When Ba3GaN3HF in Pnma is calculated with r²SCAN, the average volume per atom is 18.9 A^3/atom. We ran HSE on Be<sub>2</sub>Hg<sub>3</sub>S<sub>4</sub>Se in Imm2, #44 and found that its average volume per atom is 21.3 A^3/atom. When Co<sub>8</sub>O<sub>32</sub>OsS<sub>7</sub> in Cmm2, #35 is calculated with r²SCAN+U, the average volume per atom is 11.4 A^3/atom. When NiPd<sub>9</sub>Zn<sub>2</sub> in P4/mmm, #123 is calculated with r²SCAN, the average volume per atom is 14.3 A^3/atom.